Simulation summary

According to r²SCAN, cubic CaLaCuAu (space group F-43m) has a formation enthalpy of -0.48 eV atom⁻¹.

According to r²SCAN, MgIr4Zn2Sn (space group P4/mmm) has a plasma frequency ωp of 6.44 eV, an rms Fermi velocity ⟨v_F²⟩^(1/2) of 9.99 ×10⁵ m/s, a ρλ of 12.0 ×10⁻¹⁶ Ω m², a lowest plasma frequency ωp of 6.15 eV, a maximum plasma energy ħω_p of 6.58 eV and a resistivity scaling figure of merit ρλ for the best axis of 11.4 ×10⁻¹⁶ Ω m².

According to HSE, orthorhombic LaMnS3 (space group Pnma) has a calculated bandgap energy of 0.26 eV.

At the r²SCAN level, Ca2MgAg3Ga4 (space group P-4m2) shows an interband contribution to ε2 at 0.5 eV of 86, an interband contribution to ε2 at 0.75 eV of 41, an interband contribution to ε2 at 1 eV of 25, an interband contribution to ε2 at 1.25 eV of 15, an interband contribution to ε2 at 1.5 eV of 16 and an interband contribution to ε2 at 2 eV of 6.3.

At the r²SCAN level, monoclinic Sc4SeS5 (space group C2/m) shows a highest polar LO phonon frequency of 426 cm-1.

At the HSE level, Ta_Hf in HfZrO4 (space group Pc) (ordered alloy) shows a M_tot (q = +1) of 0 μ_B, a M_tot (q = 0) of 1 μ_B and a M_tot (q = -1) of 2 μ_B.

According to r²SCAN, monoclinic CuAu2Te4 (space group C2/m) (remark: metallic, and in good metals electrons carry most of the heat) has a K/μ of 4.21, a longitudinal elastic wave velocity (vl) of 3.20 km s⁻¹, a speed of sound (transverse waves) of 1.36 km s⁻¹, a Debye velocity of 1.54 km s⁻¹, a Debye characteristic temperature of 158 K and a glass limit of κ_lat of 0.39 W/(m K).

According to r²SCAN, monoclinic HgCdF5 (space group C2/c) has a formation enthalpy of -1.71 eV atom⁻¹.